{"compound": "SrAcPt2Sb2", "space_group": "P-3m1", "method": "r2SCAN meta-GGA", "density ρ [g/cc]": 9.59, "E_hull (compound itself excluded from the hull) [meV per atom]": -17, "E_coh per atom [eV atom⁻¹]": 4.85, "density of states at the Fermi level [per eV per atom]": 0.22}
{"compound": "trigonal Y3PaC2H4", "space_group": "#164", "method": "r2SCAN meta-GGA", "remark": "metallic, and in good metals electrons carry most of the heat", "average sound velocity v_m [km/s]": 3.75, "maximum speed of sound in any direction [km/s]": 6.05, "slowest speed of sound in any crystal direction [km/s]": 3.13, "characteristic acoustic impedance of the polycrystalline material [MRayl]": 37.1, "amorphous limit of the lattice thermal conductivity at 300 K from the Cahill model [W/m·K]": 1.06}
{"compound": "olivine-type SnMg2Se4", "system": "start: r²SCAN", "method": "G₀W₀@r2SCAN", "minimum direct gap from r²SCAN-based G₀W₀ [eV]": 2.89, "difference between the direct and fundamental band gaps (G0W0 from r2SCAN) [eV]": 0.00}
{"compound": "Zr2Fe3Ni9P7", "space_group": "P-6", "method": "DFT (PBEsol)", "total magnetic moment per atom [μB/atom]": 0.00}
{"compound": "tetragonal ScCsI4", "space_group": "#88", "method": "r2SCAN+rVV10", "cell volume per atom [A^3/atom]": 49.4}
{"compound": "NaMnAsO4", "space_group": "Pc", "method": "r2SCAN+U", "maximum magnetic moment on an individual atom [μB]": 4.08, "volume magnetization μ_0M [T]": 0.00, "energy of the lowest non-ferromagnetic order relative to the ferromagnetic state [meV per magnetic atom]": -1}
{"compound": "triclinic Al2Ga3InP2As4", "space_group": "#1", "method": "DFT (PBEsol)", "reciprocal of the direction-averaged inverse hole effective mass [m₀]": 0.162, "enthalpy of mixing ΔH_mix from the Cm end members In2AlPAs2 and Ga2AlPAs2 [meV per atom]": 5.957}
{"compound": "hexagonal WTi2B6", "space_group": "#191", "method": "r2SCAN meta-GGA", "cell volume per atom [A^3/atom]": 8.5}
{"compound": "W7Nb", "space_group": "Pm-3", "method": "DFT (PBEsol)", "remark": "doubtful", "density of electronic states g(E) within roughly 0.2 eV on either side of the Fermi level [states/eV per atom]": 0.510}
{"compound": "tetragonal Al2FeLa3O9", "space_group": "#123", "system": "biaxial ε_∥ = -1.2%, (001) plane", "method": "PET-OMat-S (machine-learned potential)", "cell volume per atom [A^3/atom]": 11.0}
{"compound": "orthorhombic BaCsI3", "space_group": "#63", "method": "r2SCAN+rVV10", "formation energy from the elements [eV atom⁻¹]": -1.94}
{"compound": "trigonal AuMnLiTe2", "space_group": "#156", "method": "r2SCAN+rVV10", "maximum magnetic moment on an individual atom [μB]": 4.32, "volume magnetization μ_0M [T]": 0.00, "energy of the lowest non-ferromagnetic order relative to the ferromagnetic state [meV per magnetic atom]": -65}